DFT (PBEsol) gives rhombohedral Ga4Zr8B3C (R-3m) a unit cell volume (hexagonal axes) of 817.2 Å³ and a number of formula units Z of 3.
rVV10 gives hexagonal C6N6O3 (P63/m) a unit cell volume (Z = 2) of 383.6 Å³ and a volume per atom of 12.79 Å³.